Pt3Ge2 [Cmcm], (110) surface by the study of adsorption in HSE06 (starting from r2SCAN's structures) -> HSE06 adsorption energy of H -0.33 eV, ΔE_ads(CO) at the HSE06 level -0.92 eV, HSE06 adsorption energy difference E_ads(H) − E_ads(CO) 0.59 eV